r2SCAN gives SnC (R3m) a conventional cell volume (hexagonal axes) of 772.8 Å³ and a number of formula units Z of 24.
PBEsol gives SrScC4 (C2/m, No. 12) a conventional cell volume (12 atoms) of 167.2 Å³ and a volume per atom of 13.93 Å³.
PBEsol predicts that MoCo3 (Pm-3m) has a conventional cell volume (4 atoms) of 44.65 Å³ and a volume per atom of 11.16 Å³.
r2SCAN gives Gd3Ru2Ge3 (Cmcm, No. 63) a conventional cell volume (Z = 4) of 657.0 Å³ and a volume per atom of 20.53 Å³.
r2SCAN gives NbBO4 (I-4) a conventional cell volume (Z = 2) of 212.3 Å³.
r2SCAN+rVV10 predicts that Cs4PmAc3S8 (R-3m, No. 166) has a conventional cell volume (hexagonal axes, 48 atoms) of 1611 Å³.
r2SCAN+D3(BJ) gives WMoSSe3 (Pmc21) a conventional cell volume (12 atoms) of 238.8 Å³ and a volume per atom of 19.90 Å³.
PET-OMat-S (machine-learned potential) gives GeHf3O8 (C2, No. 5) a conventional cell volume (Z = 2) of 669.8 Å³.
MS0 predicts that TaV3Cu4 (Pmm2, No. 25) has a conventional cell volume (8 atoms) of 103.6 Å³ and a volume per atom of 12.95 Å³.
WC gives CsRbH2Br4 (I422) a conventional cell volume of 518.2 Å³ and a number of formula units Z of 2.
MACE-MPA-0 (machine-learned potential) predicts that IrCoSi2 (Pmn21, No. 31) (remark: doubtful: it relaxed to a cell whose proportions differ from the given one's by over 8%) has a conventional cell volume (Z = 2) of 105.9 Å³.
r2SCAN predicts that BaZrN2 (P4/nmm) has a conventional cell volume of 146.1 Å³ and a number of atoms in the cell of 8.